Calculated properties

| compound | symmetry | functional | result |
|---|---|---|---|
| YV2Ru2 | I4/mmm | r2SCAN meta-GGA | Y 4d PDOS at EF (states/eV/Y atom) 0.61; V 3d PDOS at EF (states/eV/V atom) 0.92; Ru 4d PDOS at EF (states/eV/Ru atom) 0.33 |
| ordered TiGe0.25Si1.75 | I2_12_12_1 | r2SCAN meta-GGA | Ti 3d PDOS at EF (states/eV/Ti atom) 0.75; Ge 4s PDOS at EF (states/eV/Ge atom) 0.013; Ge 4p PDOS at EF (states/eV/Ge atom) 0.13; Si 3p PDOS at EF (states/eV/Si atom) 0.12 |